Calculated properties

According to DFT (r2SCAN), La5Si3Zn (#189) has an avg. Bader vol. (La) of 24.8 Å^3, an avg. Bader vol. (Zn) of 23.2 Å^3 and an avg. Bader vol. (Si) of 33.5 Å^3.

At the r2SCAN+rVV10 level, PtSe2 (R-3m) shows an avg. Bader vol. (Pt) of 17.6 Å^3 and an avg. Bader vol. (Se) of 25.2 Å^3.

At the DFT (r2SCAN) level, TiMoS3 (P21/m) shows an avg. Bader vol. (Ti) of 9.2 Å^3, an avg. Bader vol. (Mo) of 12.9 Å^3 and an avg. Bader vol. (S) of 20.9 Å^3.

According to DFT (r2SCAN), AgAl2MgY4 (#166) has an avg. Bader vol. (Y) of 18.6 Å^3, an avg. Bader vol. (Mg) of 14.2 Å^3, an avg. Bader vol. (Ag) of 30.2 Å^3 and an avg. Bader vol. (Al) of 38.8 Å^3.

At the r2SCAN+rVV10 level, Cu2I4RbTl (#23) shows an avg. Bader vol. (Rb) of 27.7 Å^3, an avg. Bader vol. (Tl) of 33.0 Å^3, an avg. Bader vol. (Cu) of 19.4 Å^3 and an avg. Bader vol. (I) of 46.8 Å^3.

According to DFT (r2SCAN), Cu4Ge4Sr3 (#71) has an avg. Bader vol. (Sr) of 18.8 Å^3, an avg. Bader vol. (Cu) of 18.2 Å^3 and an avg. Bader vol. (Ge) of 25.0 Å^3.

According to DFT (r2SCAN), CuSe8Ti4 (#216) has an avg. Bader vol. (Cu) of 14.6 Å^3, an avg. Bader vol. (Ti) of 9.8 Å^3 and an avg. Bader vol. (Se) of 28.6 Å^3.

At the DFT (r2SCAN) level, Co2Ti6Zn (#71) shows an avg. Bader vol. (Ti) of 13.1 Å^3, an avg. Bader vol. (Co) of 19.0 Å^3 and an avg. Bader vol. (Zn) of 21.7 Å^3.

At the DFT (r2SCAN) level, As2GaNi7Te2 (#139) shows an avg. Bader vol. (Ni) of 12.0 Å^3, an avg. Bader vol. (Ga) of 11.5 Å^3, an avg. Bader vol. (As) of 19.7 Å^3 and an avg. Bader vol. (Te) of 24.1 Å^3.

According to DFT (r2SCAN), Cd2Na2O6Te (#12) has an avg. Bader vol. (Na) of 8.6 Å^3, an avg. Bader vol. (Cd) of 14.9 Å^3, an avg. Bader vol. (Te) of 8.7 Å^3 and an avg. Bader vol. (O) of 15.6 Å^3.

According to DFT (r2SCAN), Ca3Ir2Si4 (#12) has an avg. Bader vol. (Ca) of 13.5 Å^3, an avg. Bader vol. (Ir) of 27.3 Å^3 and an avg. Bader vol. (Si) of 20.2 Å^3.

According to DFT (r2SCAN), Ca4Ir2Zn3 (#12) has an avg. Bader vol. (Ca) of 17.6 Å^3, an avg. Bader vol. (Ir) of 32.2 Å^3 and an avg. Bader vol. (Zn) of 25.0 Å^3.

According to r2SCAN+rVV10, Ga4SnTe7 (Pc) has an avg. Bader vol. (Ga) of 17.9 Å^3, an avg. Bader vol. (Sn) of 36.1 Å^3 and an avg. Bader vol. (Te) of 41.6 Å^3.

According to DFT (r2SCAN), Fe2IrTi (#123) has an avg. Bader vol. (Ti) of 9.0 Å^3, an avg. Bader vol. (Fe) of 12.2 Å^3 and an avg. Bader vol. (Ir) of 20.4 Å^3.

According to r2SCAN+U, CuAsTeO6 (P-31c) has an avg. Bader vol. (Cu) of 12.1 Å^3, an avg. Bader vol. (As) of 6.1 Å^3, an avg. Bader vol. (Te) of 8.9 Å^3 and an avg. Bader vol. (O) of 12.6 Å^3.

According to DFT (r2SCAN), C2CoNb4S4 (#10) has an avg. Bader vol. (Co) of 10.2 Å^3, an avg. Bader vol. (Nb) of 11.7 Å^3, an avg. Bader vol. (C) of 12.0 Å^3 and an avg. Bader vol. (S) of 20.1 Å^3.